DFT results

r²SCAN+rVV10 run on Li₂HfI₆ (P3̄1m) finished: volume of the unit cell = 304.6 Å³, number of atoms in the cell = 9
r²SCAN+rVV10 run on Sc₄GaSeS₂ (P2/m) finished: unit cell volume (Z = 1) = 152.1 Å³
DFT-PBEsol run on LaTiO (P4/nmm) finished: unit-cell volume (Z = 2) = 103.6 Å³, volume per atom = 17.27 Å³
DFT-r2SCAN run on Sc4Os7Ge6 (Im-3m) finished: volume of the unit cell (Z = 2) = 537.9 Å³